r2SCAN+rVV10 predicts that orthorhombic K2PrCl5 (space group No. 62) has a root mean square displacement (RMSD) of K along the crystallographic a axis at 298 K of 0.152 angstrom, a root mean square displacement (RMSD) of K along the crystallographic b axis at 298 K of 0.143 angstrom, a u_rms of K along c at 298 K of 0.158 angstrom, a root mean square displacement (RMSD) of Pr along the crystallographic a axis at 298 K of 0.124 angstrom, a root mean square displacement (RMSD) of Pr along the crystallographic b axis at 298 K of 0.100 angstrom and a u_rms of Pr along c at 298 K of 0.111 angstrom.
r2SCAN+U gives MgCoTeO6 (space group P-31c) a u_rms of Mg along c at 298 K of 0.076 angstrom, an rms thermal displacement of Mg atoms normal to the c axis at 298 K of 0.078 angstrom, a u_rms of Co along c at 298 K of 0.063 angstrom, an rms thermal displacement of Co atoms normal to the c axis at 298 K of 0.054 angstrom, a u_rms of Te along c at 298 K of 0.063 angstrom and an rms thermal displacement of Te atoms normal to the c axis at 298 K of 0.052 angstrom.
r2SCAN meta-GGA predicts that monoclinic Ca3CePu2N6 (space group No. 12) has a magnitude of the Pu spin magnetic moment with spin-orbit coupling of 3.49 Bohr magnetons and a total spin magnetic moment with spin-orbit coupling of 7.69 μB per formula unit.
r2SCAN + SOC predicts that monoclinic Sr2CaAl2As4 (space group No. 12) (remark: The undoped crystal's own electrons and holes change the coefficient by 10 μV/K or more up to 10¹⁸ per cm³ at 600 K and up to 10¹⁹ at 900 K, and the second set's often at heavier doping and lower temperature too. Those values, of which some even have their sign reversed, hang on the gap, and on giving electrons and holes the same relaxation time. r2SCAN usually makes a gap too narrow. HSE06 gives these bands a gap of 0.78 eV) has a σ/τ at zero doping and T = 300 K of 5.4e-05 ×10¹⁸ per Ω m s, a σ/τ at zero doping and T = 600 K of 0.032 ×10¹⁸ per Ω m s and a σ/τ at zero doping and T = 900 K of 0.35 ×10¹⁸ per Ω m s.
r2SCAN with independent particles and G0W0's gap predicts that triclinic TlGa9(OH)10F20 (space group No. 2) (gap: G0W0, wavelength: 589, thickness: 500) has a spread of the absorption onset energy E_onset between polarisations of 1.55 eV, a linear absorption coefficient at a wavelength of 589 nm of 0.00 per μm, a photovoltaic efficiency limit for an absorber thickness of 500 nm of 0.0 %, an independent-particle electronic dielectric constant of 2.33 and an Abbe coefficient of 101.3.
r2SCAN meta-GGA gives rhombohedral La4Ge3S12 (space group No. 161) (T/K = 300) a lattice heat conductivity of 0.56 W m⁻¹ K⁻¹, an isotopically pure lattice thermal conductivity of 0.56 W m⁻¹ K⁻¹, a lattice contribution to the thermal conductivity with 100 nm grains of 0.51 W m⁻¹ K⁻¹, a lattice thermal diffusivity of 0.35 mm²/s, a CV per unit volume of 1.58 MJ/(m³ K) and a heat-capacity-weighted phonon–phonon linewidth in per cent of frequency of 3.6.
r2SCAN+rVV10 gives trigonal La3Bi2S (space group No. 164) a ħω_p of 2.70 eV, a root-mean-square Fermi velocity of 4.88 ×10⁵ m/s, a ρ0λ product of 33.9 ×10⁻¹⁶ Ω m², a minimum plasma frequency of 2.08 eV, a maximum plasma frequency of 2.96 eV and a resistivity × MFP along the best axis of 28.6 ×10⁻¹⁶ Ω m².
r2SCAN+rVV10 shifted to the HSE06 gap gives GaTe (space group C2/m) a RI (λ = 589 nm, ⊥ ab plane) of 3.35, a refractive index n along [010] at λ = 589 nm of 3.41 and a refractive index for 589 nm light polarised parallel to the a-axis of 3.59.
r2SCAN meta-GGA gives tetragonal Y2TiZnAs2O2 (space group No. 115) a maximum integrated spin magnetization within an atomic sphere of 0.43 Bohr magnetons.
r2SCAN+rVV10 gives C9H16N2O3 (space group P-1) a hull distance of 127 meV atom⁻¹, a cohesive energy Ec of 4.50 eV per atom and a mass density of 1.37 g/cm³.
HSE06 hybrid DFT gives Si on Hf's site next to Sr on Hf's site in monoclinic HfO2 (space group P21/c) (remark: the host may rearrange around Si_Hf–Sr_Hf(0); the host may rearrange around Sr_Hf(0)) an Eb ((Si_Hf–Sr_Hf)⁰ formed from Si_Hf⁰ + Sr_Hf⁰, > 0 is attractive) of 1.82 eV.
GGA-PBEsol predicts that tetragonal Au3Cd4 (space group No. 139) (remark: without LO-TO splitting) has a maximum zone-center phonon frequency (no LO-TO splitting) of 150 cm⁻¹.